Computed values

CsErSe₂ [R3̄m, no. 166] by PBEsol, with HSE06's band energies -> hole transport relaxation time τh 8 fs, hole mobility along the highest-mobility axis (full matrix elements) 25 cm² V⁻¹ s⁻¹, thermopower magnitude at a hole density of 10¹⁸ cm⁻³ from the same model 510 μV/K, density of states effective mass m*d of holes from HSE06 bands 1.42 m₀, μ(m*_DOS/m0)^(3/2) for holes 31 cm² V⁻¹ s⁻¹, basal-plane hole mobility (tetragonal, trigonal or hexagonal crystal) 25 cm² V⁻¹ s⁻¹